seifertite (SiO2) was studied in DFT (r2SCAN), where its volume of the unit cell equals 91.82 Å³, its number of atoms in the cell equals 12 and its volume per atom equals 7.652 Å³.
Within DFT (r2SCAN), L12 Pt3Sn [Pm-3m] is found to have a volume of the unit cell of 65.24 Å³, a number of formula units Z of 1 and a volume per atom of 16.31 Å³.
Within DFT (r2SCAN), SnGeSiN4 [Imma] is found to have a volume of the unit cell (28 atoms) of 290.8 Å³ and a volume per atom of 10.39 Å³.
CdCa2IBr5 [Cm] was studied in r2SCAN+D3(BJ), where its volume of the unit cell equals 587.7 Å³ and its number of formula units Z equals 2.
Within DFT (LDA), VTiBa2S6 [P-3m1] is found to have a volume of the unit cell of 206.2 Å³, a number of formula units Z of 1 and a volume per atom of 20.62 Å³.
AgLaMgP2 [P3m1] was studied in PET-OMAD-S (machine-learned potential), where its volume of the unit cell (Z = 1) equals 106.5 Å³.
Within PET-MAD-S 1.6 (machine-learned potential), KPbIClBr [Pmmm] is found to have a volume of the unit cell (5 atoms) of 210.3 Å³.
Within DFT (PBEsol), In3AlSb2As2 [C2] is found to have a volume of the unit cell of 476.8 Å³ and a number of formula units Z of 2.